We ran HSE06 on BiAu2Cs4As (space group Amm2) and found that its theoretical least direct gap is 1.68 eV, its theoretical band gap with spin-orbit coupling is 1.41 eV and its theoretical least direct gap with spin-orbit coupling is 1.57 eV. When AgMg2Ba2 (space group C2/c) is calculated with r²SCAN, the plasma frequency is 2.16 eV, the rms Fermi velocity is 2.61 ×10⁵ m/s, the resistivity times mean free path is 30.8 ×10⁻¹⁶ Ω m², the lowest plasma frequency is 1.81 eV, the highest plasma frequency is 2.64 eV and the resistivity times mean free path along best axis is 22.8 ×10⁻¹⁶ Ω m². When Sr3V2O8 (space group C2) (+0.8% biaxial strain in the (001) plane) is calculated with SOGGA11 (remark: doubtful), the hole mass (harmonic mean over directions) is 2.992 m_e. We ran r²SCAN on AuPt2Mg3 (space group P4/mmm) and found that its highest phonon energy is 43 meV. When Na5CsSb2 (space group Immm) is calculated with r²SCAN+rVV10, the energy above hull is 48 meV/atom, the cohesive energy is 2.02 eV/atom, the density is 2.68 g/cm³ and the formation energy with spin-orbit coupling is -0.517 eV/atom. When the V_{P}^0 defect (next to 3 Hf and 6 Ti) in TiHfP (space group P31m) (27 atoms per supercell, pure elements as reference) is calculated with r²SCAN, the formation energy is 4.31 eV. We ran r²SCAN on ZnZr(SO4)3 (space group R3c) and found that its field gradient Vzz (Zn) is 0.32 ×10²¹ V/m², its field gradient's asymmetry (Zn) is 0.00, its quadrupole coupling size (Zn) is 0.938 MHz, its highest NQR line (Zn) is 0.282 MHz, its field gradient Vzz (Zr) is 1.48 ×10²¹ V/m² and its field gradient's asymmetry (Zr) is 0.00. We ran TM on Rb2CdO2 (space group I4/mmm) and found that its mean electron effective mass is 0.66 electron masses. When GaInCu2S4 (space group I-4) is calculated with r²SCAN, the distance to the next valence band is 0.00 eV. We ran r²SCAN on MgAg9In2 (space group P4/mmm) and found that its wavelength (dip in reflectance) is 460 nm and its reflectance (dip in reflectance) is 58 %. When GaAuZr4N2 (space group P-6m2) is calculated with PET-OMAD-S (machine-learned potential) (remark: without LO-TO splitting), the highest zone-center phonon frequency is 530 cm⁻¹. We ran mBEEF on TaZrB4 (space group P6/mmm) and found that its formation energy is -0.82 eV per atom. We ran HSE06 + SOC on conduction-band electrons in In2MgCu2S5 (space group Cm) and found that its Seebeck coefficient at 900 K (doping 1e+18 per cm³) is -430 μV/K, its Seebeck coefficient at 900 K (doping 1e+19 per cm³) is -238 μV/K and its Seebeck coefficient at 900 K (doping 1e+20 per cm³) is -90 μV/K. We ran r²SCAN on ZrTa3Fe8 (space group R3m) and found that its states at the Fermi level is 0.87 per eV per atom. When ZrSrN2 (space group R-3m) is calculated with HSE06, the volume is 14.4 Å³ per atom. We ran r²SCAN with HSE06 band edges on the Be_{Al} defect in theta-aluminum oxide (Wyckoff 4i, at 0.09 0 0.3 in direct coordinates) (remark: further charges may be stable) and found that its zero phonon line (electron capture at charge 0) is 4.61 eV, its relaxation energy (electron capture at charge 0) is 1.48 eV, its mean phonon energy (electron capture at charge 0) is 78 meV, its lower bound on the Huang Rhys factor (electron capture at charge 0) is 19.0, its classical barrier to nonradiative capture (electron capture at charge 0) is 1.65 eV and its emission peak if radiative (electron capture at charge 0) is 3.13 eV. When CrMnLaO6 (space group P-31c) is calculated with r²SCAN+U, the site moments (Mn) is 2.56 μB, the site moments (Cr) is 1.16 μB and the site moments (O) is -0.06 μB. When the (20-1) surface of La2AgSn2 (space group C2/m) (ending in La over Sn, La and Sn) is calculated with r²SCAN, the work function is 2.90 eV. When chalcopyrite cadmium tin arsenide is calculated with SG4, the lowest optical phonon at the zone centre (negative if imaginary) is 34.52 cm⁻¹. When a (0001)-oriented K3CO3F surface (space group R-3c) (terminated by a half layer of F, with K3CO3 beneath) is calculated with r²SCAN, the filled surface states above valence top is 0.11 eV, the empty surface states below conduction bottom is 0.76 eV and the tensile surface stress averaged over directions is 0.1 N/m. We ran r²SCAN with HSE06 band edges on interstitial O in LaV3O9 (space group P21/m) (in the growth that favours it most) (remark: further charges may be stable) and found that its formation energy with Fermi level at valence band top (charge +2) is 0.08 eV, its formation energy with Fermi level at valence band top (charge +1) is 1.26 eV, its formation energy with Fermi level at valence band top (charge 0) is 2.21 eV, its formation energy with Fermi level at valence band top (charge -1) is 5.18 eV and its formation energy with Fermi level at valence band top (charge -2) is 8.10 eV. We ran r²SCAN on a (11-20)-oriented wurtzite cadmium(II) oxide surface and found that its surface energy is 0.96 J/m². In experiments on CdO (Fm-3m), the mean surface energy is 0.5 J/m² (rough surface enthalpy from heat of dissolution of powder, heat of solution calorimetry). We ran r²SCAN on TaO2 (space group I41/a) and found that its volume is 11.7 Å³ per atom. We ran r²SCAN+rVV10 on GaInTl2Te4 (space group I-42m) and found that its field gradient Vzz (Ga) is -0.141 ×10²¹ V/m², its field gradient's asymmetry (Ga) is 0.00, its quadrupole coupling size (Ga) is 0.583 MHz, its highest NQR line (Ga) is 0.292 MHz, its field gradient Vzz (Te) is -27.9 ×10²¹ V/m² and its field gradient's asymmetry (Te) is 0.59. We ran r²SCAN+rVV10 on SrCaIrZn (space group R3m) and found that its wavelength (dip in reflectance) is 600 nm and its reflectance (dip in reflectance) is 46 %. When Ta3Ru4Ti (space group I4/mmm) is calculated with PET-OMat-S (machine-learned potential) (remark: without LO-TO splitting), the highest zone-center phonon frequency is 251 cm⁻¹. When LaMg2Pd2 (space group I4/mmm) is calculated with r²SCAN, the elastic constant (C11) is 94.6 GPa, the elastic constant (C12) is 60.4 GPa, the elastic constant (C13) is 61.5 GPa, the elastic constant (C33) is 113 GPa, the elastic constant (C44) is 15.4 GPa and the elastic constant (C66) is 26.8 GPa. We ran r²SCAN+SOC on the In_{P}^0 defect (site 2 of 2) in In2PSb (space group P-3m1) (36 atoms per supercell, pure elements as reference) (remark: doubtful) and found that its formation energy is 0.71 eV. We ran vdW-DF-cx on L21 MnCo2Si and found that its net magnetic moment is 1.25 μB per atom. When MnCo2Si (Fm-3m) is measured, the saturation moment per atom is 1.24 μB (L2_1). We ran HSE06 on Lu2BaK7B15O30 (space group R32) and found that its theoretical band gap is 6.16 eV. When BaCdOSe (space group P63mc) is calculated with PET-OMAD-S+D3(BJ) (machine-learned potential), the bulk modulus is 54 GPa. We ran vdW-DF2 on InGeTe2 (space group R-3m) and found that its density of states within about 0.2 eV of the Fermi level is 0.581 states/eV per atom and its mean Fermi velocity is 5.635 10⁵ m/s.